DFT results

MACE-MPA-0+D3(BJ) (machine-learned potential) gives monoclinic CaCdSn3O8 [Cm, #8] a shear modulus (Hill average) of 41.01 GPa, a Young's modulus (Hill average) of 110.0 GPa, a Poisson's ratio (Hill average) of 0.342, a longitudinal speed of sound in a polycrystal of 5.402 km/s, a transverse speed of sound in a polycrystal of 2.649 km/s and an elastic Debye temperature of 368.2 K.

CHGNet 0.3.0 (machine-learned potential) gives RuFeO3 [R3c] (remark: doubtful: it relaxed to a cell whose proportions differ from the given one's by over 8%) an elastic constant C44 of 32.42 GPa, a Poisson's ratio (Hill average) of 0.413, a longitudinal speed of sound in a polycrystal of 5.437 km/s, a transverse speed of sound in a polycrystal of 2.092 km/s and an elastic Debye temperature of 319.6 K.

LDA gives tetragonal ordered TiSi0.75Ge0.25Te [I-42m, #121] (remark: doubtful: the average over energy may be far from the value at the Fermi level itself, and can even change the other way) a density of states within about 0.4 eV of the Fermi level of 0.335 states/eV per atom.

r2SCAN+U predicts that trigonal BaCo2F6 [P-31m, #162] has a net magnetic moment of 0.67 μB/atom.

r2SCAN predicts that monoclinic Na3LaTi2Nb2O12 [C2, #5] has a formation energy of -3.02 eV/atom.

r2SCAN predicts that the (0001) face of rhombohedral Hf4NbC5 [R-3m, #166] (terminated by a half-occupied layer of Nb over C) has an outer atoms move out from slab middle (Nb) of -0.30 Å.

PBEsol predicts that TiMoGe [Pnma] (+2% uniaxial strain along [010]) has a volume of 15.5 Å³/atom.

r2SCAN predicts that triclinic HfMo2O5 [P-1, #2] has a density of 7.40 g/cm³, an energy above competing phases of 179 meV/atom and a cohesive energy of 6.41 eV/atom.

r2SCAN predicts that monoclinic AgNiSbXeF11 [C2/c, #15] has a shear modulus of 16 GPa and a Young's modulus of 37 GPa.

r2SCAN+rVV10 shifted to the HSE06 gap gives triclinic C10H14CdN8O2 [P-1, #2] a refractive index at long wavelengths of 1.68, an electronic permittivity of 2.83, a refractive index at 589 nm of 1.71, a birefringence at long wavelengths of 0.293, a birefringence at 589 nm of 0.318 and a Abbe number of 38.

r2SCAN predicts that neutral Rh_Ca in tetragonal Ca4RhPd3 [P4/mmm, #123] (32-atom cell, from the pure elements) has a formation energy of 1.95 eV.

r2SCAN predicts that Y3Mg3Ag2 [P-62m] has a shear modulus of 11.8 GPa, a Young's modulus of 32.9 GPa, a Poisson ratio of 0.40, a density of 4.52 g/cm³, a hydrostatic bulk modulus of 53.3 GPa and a universal anisotropy index of 0.14.

PBEsol gives TiNbMoCu [F-43m] a lattice constant a of 6.238 Å, a density of 8.217 g/cm³, a mean distance to the nearest neighbour of 2.701 Å and a mean distance from Cu to its 8 nearest neighbours of 2.701 Å.

r2SCAN gives rhombohedral MgHf3N4 [R-3m, #166] a density of 11.22 g/cm³, an energy above competing phases of 52 meV/atom, a cohesive energy of 6.77 eV/atom and a states at Fermi level of 0.20 per eV per atom.

r2SCAN predicts that cubic VGe [P213, #198] has a bulk modulus of 168 GPa.

r2SCAN gives orthorhombic BaPd5Sb3 [Cmcm, #63] a states at the Fermi level per eV per atom of its element (Ba 5d) of 0.38, a states at the Fermi level per eV per atom of its element (Pd 4d) of 0.29, a states at the Fermi level per eV per atom of its element (Sb 5s) of 0.040 and a states at the Fermi level per eV per atom of its element (Sb 5p) of 0.48.

r2SCAN gives V3CrCo12 [P4/mmm] a mean Bader charge (V) of 1.10 e, a mean Bader charge (Cr) of 0.77 e and a mean Bader charge (Co) of -0.34 e.

r2SCAN predicts that YPd2Ag [Fm-3m] has an interband ε2 (3 eV) of 10 and an interband ε2 (5 eV) of 6.9.

HSE06 predicts that neutral v_O (2-fold site) in tetragonal MnHfAs2O8 [I-4m2, #119] (36-atom cell, from the pure elements) (remark: not the ground state; doubtful: it includes the strain energy of another functional's geometry) has a formation energy of 2.46 eV.

HSE06 + spin-orbit coupling gives holes in KYP2O7 [Cmcm] a Seebeck coefficient at 300 K (doping 1e+18 per cm³) of 677 μV/K, a Seebeck coefficient at 300 K (doping 1e+19 per cm³) of 480 μV/K, a Seebeck coefficient at 300 K (doping 1e+20 per cm³) of 289 μV/K and a Seebeck coefficient at 300 K (doping 1e+21 per cm³) of 140 μV/K.

r2SCAN predicts that InAl2BN4 [P-42m] (at 5 GPa) (remark: without LO-TO splitting) has a highest zone-center phonon frequency of 778 cm-1.

r2SCAN with HSE06 band edges predicts that O on P's site in MgGeP2 [I-42d] (in the growth that favours it most) has a formation energy with Fermi level in mid gap of 2.66 eV.

r2SCAN predicts that MnCoZn4 [C2/m] has a states at the Fermi level of 0.32 per eV per atom.

r2SCAN gives tetragonal VCuAu2 [P4/mmm, #123] a formation energy of -0.11 eV/atom.